DFT results

Task: estimate the r2SCAN result for trizinc diarsenate (P21/c) (calculated at 300 K).
Answer: lattice thermal conductivity within one 100 nm grain (a) 1.5 W/(m K), lattice thermal conductivity within one 100 nm grain (b) 0.86 W/(m K) and lattice thermal conductivity within one 100 nm grain (c) 1.1 W/(m K)